Calculated properties

[DFT-r2SCAN] CoCuPt₈ (No. 65): mean distance from Cu to its 12 nearest neighbours = 2.675 Å